First-principles data

With r²SCAN, we obtain for cubic TaNi4Pd (space group F-43m) a bandwidth of spin-wave excitations of 283 meV.